First-principles data

Crystal, Functional, ΔH_f [eV atom⁻¹]
T′-CuNd2O4, r2SCAN, -2.83